{"formula": "CrNi9Si2", "sg": "No. 123", "xc": "r2SCAN", "mean Bader charge on chromium atoms [e]": 0.87, "mean Bader charge on nickel atoms [e]": -0.19, "mean Bader charge on silicon atoms [e]": 0.43}
{"formula": "BaScOsO6", "sg": "P312", "xc": "r2SCAN", "mean Bader charge on barium atoms [e]": 1.71, "mean Bader charge on scandium atoms [e]": 2.10, "mean Bader charge on osmium atoms [e]": 2.77, "mean Bader charge on oxygen atoms [e]": -1.10}
{"formula": "La4Rh2Pd", "sg": "No. 122", "xc": "r2SCAN", "mean Bader charge on lanthanum atoms [e]": 1.25, "mean Bader charge on rhodium atoms [e]": -1.74, "mean Bader charge on palladium atoms [e]": -1.51}
{"formula": "TiPd4Zn2In", "sg": "No. 123", "xc": "r2SCAN", "mean Bader charge on titanium atoms [e]": 1.53, "mean Bader charge on palladium atoms [e]": -0.73, "mean Bader charge on zinc atoms [e]": 0.34, "mean Bader charge on indium atoms [e]": 0.70}
{"formula": "VCrP2", "sg": "No. 26", "xc": "r2SCAN", "mean Bader charge on vanadium atoms [e]": 1.21, "mean Bader charge on chromium atoms [e]": 1.02, "mean Bader charge on phosphorus atoms [e]": -1.12}
{"formula": "Pt2Au13", "sg": "No. 2", "xc": "r2SCAN", "mean Bader charge on platinum atoms [e]": -0.10, "mean Bader charge on gold atoms [e]": 0.02}
{"formula": "Zr4Pd2N", "sg": "Fd-3m", "xc": "r2SCAN", "mean Bader charge on zirconium atoms [e]": 1.45, "mean Bader charge on palladium atoms [e]": -1.94, "mean Bader charge on nitrogen atoms [e]": -1.91}
{"formula": "YSc2Al", "sg": "No. 71", "xc": "r2SCAN", "mean Bader charge on aluminum atoms [e]": -2.26}
{"formula": "RbSrVF6", "sg": "No. 74", "xc": "r2SCAN+U", "mean Bader charge on rubidium atoms [e]": 0.93, "mean Bader charge on strontium atoms [e]": 1.73, "mean Bader charge on vanadium atoms [e]": 2.10, "mean Bader charge on fluorine atoms [e]": -0.79}
{"formula": "TiTaFe2", "sg": "No. 225", "xc": "r2SCAN", "mean Bader charge on titanium atoms [e]": 1.33, "mean Bader charge on tantalum atoms [e]": 0.71, "mean Bader charge on iron atoms [e]": -1.02}
{"formula": "K2LaBiTe4", "sg": "No. 10", "xc": "r2SCAN+rVV10", "mean Bader charge on potassium atoms [e]": 0.79, "mean Bader charge on lanthanum atoms [e]": 1.76, "mean Bader charge on bismuth atoms [e]": 0.92, "mean Bader charge on tellurium atoms [e]": -1.06}
{"formula": "FeCoSi2", "sg": "No. 8", "xc": "r2SCAN", "mean Bader charge on iron atoms [e]": -0.38, "mean Bader charge on cobalt atoms [e]": -0.51, "mean Bader charge on silicon atoms [e]": 0.45}
{"formula": "BaSn2O2(OH)2", "sg": "No. 11", "xc": "r2SCAN+rVV10", "mean Bader charge on barium atoms [e]": 1.63, "mean Bader charge on tin atoms [e]": 1.28, "mean Bader charge on oxygen atoms [e]": -1.33, "mean Bader charge on hydrogen atoms [e]": 0.57}
{"formula": "Pa6BCl15", "sg": "No. 229", "xc": "r2SCAN+rVV10", "mean Bader charge on protactinium atoms [e]": 2.03, "mean Bader charge on boron atoms [e]": -2.06, "mean Bader charge on chlorine atoms [e]": -0.67}
{"formula": "NaYAt4", "sg": "No. 10", "xc": "r2SCAN+rVV10", "mean Bader charge on sodium atoms [e]": 0.85, "mean Bader charge on yttrium atoms [e]": 1.91, "mean Bader charge on astatine atoms [e]": -0.69}
{"formula": "RaZnP2O7", "sg": "No. 2", "xc": "r2SCAN", "mean Bader charge on radium atoms [e]": 1.75, "mean Bader charge on zinc atoms [e]": 1.43, "mean Bader charge on phosphorus atoms [e]": 3.87, "mean Bader charge on oxygen atoms [e]": -1.56}
{"formula": "Pd5AlI2", "sg": "No. 139", "xc": "r2SCAN+rVV10", "mean Bader charge on palladium atoms [e]": -0.33, "mean Bader charge on aluminum atoms [e]": 1.85, "mean Bader charge on iodine atoms [e]": -0.11}
{"formula": "BaSrSn2Sb", "sg": "No. 44", "xc": "r2SCAN+rVV10", "mean Bader charge on barium atoms [e]": 1.28, "mean Bader charge on strontium atoms [e]": 1.37, "mean Bader charge on tin atoms [e]": -0.70, "mean Bader charge on antimony atoms [e]": -1.25}
{"formula": "Tl2NpCl4F2", "sg": "No. 12", "xc": "r2SCAN+rVV10", "mean Bader charge on thallium atoms [e]": 0.81, "mean Bader charge on neptunium atoms [e]": 2.49, "mean Bader charge on chlorine atoms [e]": -0.67, "mean Bader charge on fluorine atoms [e]": -0.71}
{"formula": "Sr2AgAu4Ga3", "sg": "No. 115", "xc": "r2SCAN", "mean Bader charge on strontium atoms [e]": 1.46, "mean Bader charge on silver atoms [e]": -0.11, "mean Bader charge on gold atoms [e]": -0.96, "mean Bader charge on gallium atoms [e]": 0.34}
{"formula": "Ti12PdIn3", "sg": "No. 123", "xc": "r2SCAN", "mean Bader charge on titanium atoms [e]": 0.61, "mean Bader charge on palladium atoms [e]": -2.35, "mean Bader charge on indium atoms [e]": -1.68}
{"formula": "Y2ZnSe4 spinel", "xc": "r2SCAN+rVV10", "mean Bader charge on yttrium atoms [e]": 1.96, "mean Bader charge on zinc atoms [e]": 0.91, "mean Bader charge on selenium atoms [e]": -1.21}
{"formula": "Ca2Mg2PuN4", "sg": "C2/m", "xc": "r2SCAN", "mean Bader charge on calcium atoms [e]": 1.45, "mean Bader charge on magnesium atoms [e]": 1.65, "mean Bader charge on plutonium atoms [e]": 1.98, "mean Bader charge on nitrogen atoms [e]": -2.04}
{"formula": "YAgHfS4", "sg": "No. 74", "xc": "r2SCAN", "mean Bader charge on silver atoms [e]": 0.50, "mean Bader charge on yttrium atoms [e]": 2.03, "mean Bader charge on hafnium atoms [e]": 2.27, "mean Bader charge on sulfur atoms [e]": -1.20}
{"formula": "NH4WCl6", "sg": "C2/c", "xc": "r2SCAN+U+rVV10", "mean Bader charge on nitrogen atoms [e]": -1.13, "mean Bader charge on hydrogen atoms [e]": 0.49, "mean Bader charge on tungsten atoms [e]": 2.38, "mean Bader charge on chlorine atoms [e]": -0.54}
{"formula": "Cs3Pb2Cl4F3", "sg": "No. 44", "xc": "r2SCAN+rVV10", "mean Bader charge on cesium atoms [e]": 0.88, "mean Bader charge on lead atoms [e]": 1.46, "mean Bader charge on chlorine atoms [e]": -0.78, "mean Bader charge on fluorine atoms [e]": -0.82}
{"formula": "Sr3Pt2Ga3", "sg": "Cmcm", "xc": "r2SCAN", "mean Bader charge on strontium atoms [e]": 1.34, "mean Bader charge on platinum atoms [e]": -1.62, "mean Bader charge on gallium atoms [e]": -0.26}
{"formula": "BiGaTi2S6", "sg": "No. 11", "xc": "r2SCAN", "mean Bader charge on bismuth atoms [e]": 1.34, "mean Bader charge on gallium atoms [e]": 1.32, "mean Bader charge on titanium atoms [e]": 1.73, "mean Bader charge on sulfur atoms [e]": -1.02}
{"formula": "Ca5Co2Sc2O12", "sg": "No. 5", "xc": "r2SCAN+U", "mean Bader charge on calcium atoms [e]": 1.59, "mean Bader charge on cobalt atoms [e]": 1.59, "mean Bader charge on scandium atoms [e]": 2.01, "mean Bader charge on oxygen atoms [e]": -1.26}
{"formula": "HfTa4W", "sg": "No. 12", "xc": "r2SCAN", "mean Bader charge on hafnium atoms [e]": 0.88, "mean Bader charge on tantalum atoms [e]": 0.01, "mean Bader charge on tungsten atoms [e]": -0.92}
{"formula": "PtTe", "sg": "No. 131", "xc": "r2SCAN+rVV10", "mean Bader charge on platinum atoms [e]": -0.37, "mean Bader charge on tellurium atoms [e]": 0.37}
{"formula": "C8H5ClN2O6", "sg": "No. 2", "xc": "r2SCAN+rVV10", "mean Bader charge on carbon atoms [e]": 0.36, "mean Bader charge on hydrogen atoms [e]": 0.11, "mean Bader charge on oxygen atoms [e]": -0.70, "mean Bader charge on nitrogen atoms [e]": 0.42, "mean Bader charge on chlorine atoms [e]": -0.13}